First-principles data

Compound	Space group	System	Method	Result
Ti3IrPd2	P4/mmm	193Ir Mössbauer spectrum	r2SCAN	Ir IS vs. Ir metal 1.47 mm/s
Sc2IrAuGa4	Amm2	193Ir Mössbauer spectrum	r2SCAN	Ir IS vs. Ir metal 0.19 mm/s
SrRuIrGe2 (strontium ruthenium iridium germanide)	I-4m2, no. 119	Mössbauer hyperfine parameters of 193Ir	r2SCAN	Ir IS vs. Ir metal -0.54 mm/s
Y7Ir2Se2	Imm2	193Ir Mössbauer spectrum	r2SCAN	Ir IS vs. Ir metal 2.42 mm/s
intermetallic Y2Ir2In	Immm, no. 71	Mössbauer hyperfine parameters of 193Ir	r2SCAN	Ir IS vs. Ir metal 1.24 mm/s
intermetallic Zr3RhIr2Zn3	P-62m, no. 189	Mössbauer hyperfine parameters of 193Ir	r2SCAN	Ir IS vs. Ir metal 1.66 mm/s
HfRuIrAl	F-43m	193Ir Mössbauer spectrum	r2SCAN	Ir IS vs. Ir metal 0.23 mm/s; Mössbauer quadrupole splitting of iridium 0.00 mm/s
intermetallic La8CoIrPd2	P2/m, no. 10	Mössbauer hyperfine parameters of 193Ir	r2SCAN	Ir IS vs. Ir metal 3.36 mm/s
intermetallic Sc4IrZn2Al	R-3m, no. 166	Mössbauer hyperfine parameters of 193Ir	r2SCAN	Ir IS vs. Ir metal 2.11 mm/s
Ag2IrO4	C2/m	193Ir Mössbauer spectrum	r2SCAN	Ir IS vs. Ir metal 0.39 mm/s